First-principles data

RaNiCm<sub>2</sub>O<sub>5</sub> (#71); r2SCAN+U; NN Ni–O separation 1.93 Å; d<sub>NN</sub>(Cm–O) 2.34 Å; NN Ra–O separation 2.98 Å
Li<sub>2</sub>MgRhO<sub>4</sub> (#10); r2SCAN; NN Rh–O separation 1.99 Å; NN Mg–O separation 2.06 Å; NN Li–O separation 2.07 Å